Task: estimate the PET-MAD-S 1.6 (machine-learned potential) result for orthorhombic TaZrSiGe (space group Pmm2, no. 25).
Answer: unit cell volume 139.8 Å³ and number of formula units Z 2